Computed values

According to DFT (r2SCAN), the (112̄) surface plane of K₄(H₆TeO₆)(P₄O₁₂)·2H₂O in C2/c, #15 (outermost layer H (out of H₂O₃), subsurface O (out of K₂HO₂), O, H, K₂HO (out of K₂HO₂), KO₂P, HO₃ (out of H₂O₃) and P) has an outer atoms move out from slab middle (H) of -0.07 Å.
At the r2SCAN with HSE06's shift level, a-Sb₀.₅₁Te₀.₄₉ (remark: a learned potential made the glass) shows a refractive index at 1550 nm of 5.429.
According to HSE06 + spin-orbit coupling, valence-band holes in BaB₂Se₆ in Cmce, #64 has a highest power factor over relaxation time (with a coefficient of at least 100 microvolt per K, 300 K) of 4.0 ×10¹⁰ W/(m K² s).
According to DFT (r2SCAN), cubic perovskite CsHgF3 in Pm-3m has a shear modulus of 19 GPa and a Young's modulus of 52 GPa.
At the r2SCAN+rVV10 level, Ba₂NiAuAs₂ in P6̄m2, #187 shows a plasma frequency of 3.04 eV, a rms Fermi velocity of 5.12 ×10⁵ m/s, a resistivity times mean free path of 31.3 ×10⁻¹⁶ Ω m², a lowest plasma frequency of 0.21 eV, a highest plasma frequency of 3.72 eV and a resistivity times mean free path along best axis of 21.0 ×10⁻¹⁶ Ω m².
At the hybrid DFT (HSE06) level, Ba₄LiZn in P4/mmm, #123 (remark: without LO-TO splitting) shows a highest zone-center phonon frequency of 218 cm⁻¹.
According to r2SCAN+rVV10 with HSE06 band edges, cubic TmAu(100)/rhombohedral ScBO₃(101̄4), fit 2 (remark: this method failed a lab check: a barrier's change between two metals on one substrate; 4f levels left out) has an electron barrier of 0.964 eV and a hole barrier of 5.35 eV.
At the r2SCAN with HSE06 band edges level, O incorporated on the As sublattice in ZnGa₂SiAs₄ in I4̄2m, #121 (remark: further charges may be stable) shows a zero phonon line (hole capture at charge 0) of 0.87 eV, a relaxation energy (hole capture at charge 0) of 0.40 eV, a mean phonon energy (hole capture at charge 0) of 20 meV, a classical barrier to nonradiative capture (hole capture at charge 0) of 0.13 eV, an emission peak if radiative (hole capture at charge 0) of 0.47 eV and an emission width at 300 K (hole capture at charge 0) of 0.35 eV.
According to OFR2, Ta₄Mo in R3̄m, #166 (uniaxially strained by +0.75% along [112̄0]) has a density of states within about 0.2 eV of the Fermi level of 1.055 states/eV per atom, an energy relative to the unstrained cell of 0.488 meV/atom and a uniaxial stress, positive in tension of 1.292 GPa.
At the r2SCAN shifted to the HSE06 gap level, Rb4PbNp3O12 in Im-3m shows an onset of direct absorption at 10 per μm of 4.01 eV, a direct absorption at 589 nm of 0.00 per μm and an efficiency of an ideal solar cell 0.5 μm thick by direct absorption of 0.4 %.
According to PET-OMAD-S (machine-learned potential), M-yttrium tantalate in C2/c, #15 (uniaxially strained by +3% along [100]) has a lowest optical phonon at the zone centre (negative if imaginary) of 101.7 cm⁻¹.
At the r2SCAN+rVV10 level, AgMgGaSe₃ in Cm, #8 shows a field gradient Vzz (Ag) of -2.59 ×10²¹ V/m², a field gradient's asymmetry (Ag) of 0.74, a field gradient Vzz (Mg) of -0.51 ×10²¹ V/m², a field gradient's asymmetry (Mg) of 0.93, a quadrupole coupling size (Mg) of 2.47 MHz and a highest NQR line (Mg) of 0.661 MHz.
At the r2SCAN+rVV10 level, Sn-119 Moessbauer spectrometry of ScSnSe₃ in Cmc2₁, #36 shows an isomer shift against CaSnO3 or SnO2 (Sn) of 2.51 mm/s, a quadrupole splitting (Sn) of -0.28 mm/s, a field gradient Vzz (Sn) of 2.99 ×10²¹ V/m² and a field gradient's asymmetry (Sn) of 0.95.
At the DFT (r2SCAN) level, LuNiBC in P4/nmm, #129 shows a mean interband ε2 from 800 to 2500 nm of 21.
At the DFT-PBEsol level, NbCu₅ in F4̄3m, #216 (at 6 GPa) shows a lowest optical phonon at the zone centre (negative if imaginary) of 88.24 cm⁻¹.
According to r2SCAN+rVV10 with HSE06 band edges, Li on Mg's site in MgCdTe2 in R3m has a transition level above valence band (0/-1) of 0.11 eV and a transition level below conduction band (0/-1) of 2.11 eV.